Computed values

Formula, Symmetry, Functional, Result
RbNbSe2, #194, HSE06+D3, total spin moment per formula unit 0.00 μB
Na3ScTiS5, #8, vdW-DF3-opt2, magnetic moment 0.00 μB per formula unit